Compound; Symmetry; Theory; Remark; Result
LaNi2Al3; #191; rMS-RPBEl; -; "unit cell volume 101.8 Å³; number of atoms in the cell 6"
KBiO2; #140; r²SCAN+rVV10; -; "unit cell volume 277.4 Å³; number of formula units Z 4"
MnCuGe; #216; DFT (r2SCAN); -; unit cell volume (12 atoms) 188.3 Å³
Cr2W2O9; #167; DFT (r2SCAN); -; "unit cell volume (hexagonal axes) 820.6 Å³; number of formula units Z 6"
Mn3NiN; #115; MACE-MPA-0 (machine-learned potential); doubtful; "unit cell volume (Z = 1) 52.81 Å³; volume per atom 10.56 Å³"
Ca2Mg2Hg; I4/mmm; DFT (r2SCAN); -; unit cell volume (10 atoms) 275.2 Å³
MnTaWO6; #102; r²SCAN+U; -; unit cell volume (Z = 2) 210.1 Å³
BaNi2SiO6; #2; r²SCAN+U; -; "unit cell volume 521.2 Å³; number of formula units Z 4"